As<sub>2</sub>BaPd<sub>2</sub> (P4/mmm, No. 123) | HSE06 | lowest optical phonon frequency at Γ (imaginary shown as negative): 76.52 cm-1
As<sub>3</sub>Ba (C2/m, No. 12), +1.6% isotropic strain within the (001) plane | r2SCAN | lowest optical phonon frequency at Γ (imaginary shown as negative): 47.01 cm-1